Calculated properties

According to r2SCAN+rVV10 with HSE06 band edges, sulfur on the aluminum site (SAl) in Al2Mg2S5 (P-3m1) has a zero-phonon line (ZPL) for electron capture at q = 0 of 1.87 eV, a dFC (electron capture, initial charge state 0) of 0.78 eV, a mean phonon energy ħω for electron capture at q = 0 of 36 meV, a HR factor S, lower limit (e⁻ capture, charge state 0) of 21.5, a classical barrier for electron capture by multiphonon emission at a center of charge 0 of 0.38 eV and a PL band maximum ħω_max for radiative capture of a CBM electron in charge state 0 of 1.09 eV.

At the r2SCAN+rVV10 level, BiAu2BaAs (P2_1/m) shows a real part of the dielectric function at 633 nm of 3.5 and an imaginary relative permittivity (2nk) at 633 nm of 17.

At the PBEsol level, Au2AgAl (P4/mmm) (on the lattice of Au2AgZn) shows a bulk resistivity at room temperature of 5.8 μΩ·cm.

According to r²SCAN, fluoborite (Mg3BO3F3) has a density of 3.02 g cm⁻³, an E_hull (compound itself excluded from the hull) of -21 meV atom⁻¹ and a cohesive energy of 5.59 eV per atom. Experimentally, it has a density of 2.96 g/cm³ (nocerine).

According to G0W0+BSE, SiGe3N4O2 (P1) (+1.5% biaxial strain in the (001) plane) has a refractive index n at 589 nm with electron-hole interaction of 1.909.

According to r²SCAN, Co7Sc3B2 (R-3m) has a scandium 3d density of states at the Fermi energy per eV per scandium atom of 0.27, a cobalt 3d density of states at the Fermi energy per eV per cobalt atom of 0.56 and a boron 2p density of states at the Fermi energy per eV per boron atom of 0.12.

At the r²SCAN level, TbS (Fm-3m) (calculated at 300 K) shows a frequency below which phonons contribute 50% of κL of 54 cm-1 and a frequency below which phonons contribute 90% of κL of 80 cm-1.

According to SevenNet-l3i5 (machine-learned potential), Ba2PtCuAl4 (Amm2) has a formation enthalpy of -0.54 eV per atom.